Compound	Symmetry	Theory	Remark	Result
CaMg(AsO4)F	C2/c	r²SCAN	-	net magnetic moment 0.00 μB/formula unit
GeSiB₃₉As₃₉	Pmm2	HSE	-	total magnetization per formula unit 0.00 μB
Co₆Rh₃NiRu₄	Pm	r²SCAN	another spin order may be lower	net moment 14.63 μB/formula unit
zincblende FeN	-	GGA-PBE	-	total spin moment 0.00 μB per formula unit
Ni₂SrSi₂N	I4/mmm	r²SCAN	-	magnetic moment 0.00 μB per formula unit
Co2SnSe3S	Cm	r²SCAN	-	magnetic moment per formula unit 0.00 μB
K₂S₂O₆	P-3m1	GGA-PBE	-	total spin moment 0.00 μB/formula unit
1T-ZrS2	P-3m1	r²SCAN+rVV10	-	total spin moment 0.00 μB/formula unit
pyrite-type RhSe₂	-	rVV10	-	magnetic moment 0.00 μB per formula unit
Ag2CdGeTe3Se	Cm	r²SCAN	-	total spin moment per formula unit 0.00 μB
Cr₂MnS₄	C2/m	GGA-PBEsol	other calculations of this phase find no net moment	magnetic moment per formula unit 1.11 μB
RbRuOF4	P4/mmm	r²SCAN	-	total spin moment 0.00 μB/formula unit
PdCo₄Pt₅	P4/m	GGA-PBEsol	another spin order may be lower	magnetic moment per formula unit 9.66 μB
MnMgF₄	C2/c	HSE	other calculations of this phase find no net moment	magnetic moment per formula unit 5.00 μB
Zn₂GeSiP₄	I-4	r²SCAN+rVV10	-	total magnetic moment 0.00 μB/formula unit
OsTaZr	Imma	r²SCAN	-	total magnetization per formula unit 0.00 μB